We ran DFT (LDA) on Fe (space group I4/mmm) and found that its conventional cell volume (2 atoms) is 19.96 Å³. When Nb3Ta4 (space group I4/mmm, No. 139) is calculated with optB88-vdW, the conventional cell volume (Z = 2) is 253.6 Å³ and the volume per atom is 18.11 Å³. We ran DFT-PBEsol on Nb3ZrC3 (space group R3m, No. 160) and found that its conventional cell volume (hexagonal axes) is 266.6 Å³, its number of atoms in the cell is 21 and its volume per atom is 12.69 Å³. When Cs2RbCaCl5 (space group I4/mcm) is calculated with r²SCAN+rVV10, the conventional cell volume is 1250 Å³, the number of formula units Z is 4 and the volume per atom is 34.73 Å³. When Ta2GaC MAX phase (space group P63/mmc) is calculated with DFT-r2SCAN, the conventional cell volume is 113.6 Å³ and the number of atoms in the cell is 8. We ran MACE-MPA-0+D3(BJ) (machine-learned potential) on BiSbTe3 (space group P2/m, No. 10) and found that its conventional cell volume (10 atoms) is 328.1 Å³. We ran DFT-PBEsol on Ni3CoBa2P8 (space group P-4m2, No. 115) and found that its conventional cell volume is 239.1 Å³ and its number of formula units Z is 1. When MgGe2ZnO4 (space group P3m1, No. 156) is calculated with SevenNet-0 (machine-learned potential), the conventional cell volume is 113.0 Å³ and the number of formula units Z is 1. We ran DFT-r2SCAN on Ga3RuSc4 (space group P4/mmm, No. 123) and found that its conventional cell volume (8 atoms) is 144.7 Å³. We ran DFT-PBEsol on NaNbO3 (space group P4mm) and found that its conventional cell volume is 61.94 Å³, its number of atoms in the cell is 5 and its volume per atom is 12.39 Å³. When Zn3Au (space group Pm-3n, No. 223) is calculated with DFT-r2SCAN, the conventional cell volume (Z = 8) is 483.8 Å³ and the volume per atom is 15.12 Å³. We ran DFT-r2SCAN on hexagonal SnNi3 and found that its conventional cell volume is 100.3 Å³ and its number of formula units Z is 2. When Ga3AlSb4 (space group P-43m) is calculated with DFT-PBEsol, the conventional cell volume (8 atoms) is 230.0 Å³. When C13H13NO2 (space group P2_1, No. 4) is calculated with r²SCAN+rVV10, the conventional cell volume (Z = 2) is 526.6 Å³. We ran DFT-PBEsol on Sc3LaAs4S4 (space group Pm, No. 6) and found that its conventional cell volume is 231.4 Å³, its number of atoms in the cell is 12 and its volume per atom is 19.29 Å³. We ran DFT-r2SCAN on RhScB2 (space group Pnma, No. 62) and found that its conventional cell volume is 180.5 Å³ and its number of formula units Z is 4.